C14H28Co3N6O20P4 [P-1] | r2SCAN+rVV10 | formation energy relative to the convex hull 176 meV atom⁻¹ | E_coh 4.67 eV per atom | calculated density 2.21 g/cm³
Ag2CeCl8Cu [P-1] | r2SCAN+rVV10 | formation energy relative to the convex hull 42 meV atom⁻¹ | E_coh 3.46 eV per atom | calculated density 4.05 g/cm³
Ba4Bi2S [C2/m] | r2SCAN+rVV10 | formation energy relative to the convex hull 93 meV atom⁻¹ | E_coh 3.89 eV per atom | calculated density 5.88 g/cm³ | formation energy with SOC -1.439 eV per atom
Br2CeCs2I4 [C2/m] | r2SCAN+rVV10 | formation energy relative to the convex hull 7 meV atom⁻¹ | E_coh 3.35 eV per atom | calculated density 4.61 g/cm³ | formation energy with SOC -1.712 eV per atom
K3S3Ti [C2/m] | r2SCAN+rVV10 | formation energy relative to the convex hull 6 meV atom⁻¹ | E_coh 3.93 eV per atom | calculated density 2.20 g/cm³
CaLaMnO6Sn [P1] | r2SCAN+U | formation energy relative to the convex hull 40 meV atom⁻¹ | calculated density 5.97 g/cm³ | formation energy with SOC -2.759 eV per atom
CaIn2Te4 [I-4] | r2SCAN+rVV10 | formation energy relative to the convex hull 92 meV atom⁻¹ | E_coh 3.26 eV per atom | calculated density 5.10 g/cm³ | formation energy with SOC -0.753 eV per atom
Li2SrTa2O7 [I4/mmm] | r²SCAN | formation energy relative to the convex hull 0.0 meV atom⁻¹ | E_coh 6.44 eV per atom | calculated density 6.75 g/cm³ | formation energy with SOC -3.045 eV per atom
H4Mg2Os [Cmcm] | r²SCAN | formation energy relative to the convex hull 0.0 meV atom⁻¹ | E_coh 3.34 eV per atom | calculated density 5.68 g/cm³ | formation energy with SOC -0.353 eV per atom
Pb4TiO6 [Cc] | r²SCAN | formation energy relative to the convex hull 101 meV atom⁻¹ | E_coh 4.74 eV per atom | calculated density 7.72 g/cm³ | formation energy with SOC -1.640 eV per atom
BrITl2 [P4/mmm] | r2SCAN+rVV10 | formation energy relative to the convex hull 46 meV atom⁻¹ | E_coh 2.70 eV per atom | calculated density 6.51 g/cm³ | formation energy with SOC -0.711 eV per atom
CdHg2MgSe4 [I-42m] | r2SCAN+rVV10 | formation energy relative to the convex hull 28 meV atom⁻¹ | E_coh 2.58 eV per atom | calculated density 6.32 g/cm³ | formation energy with SOC -0.654 eV per atom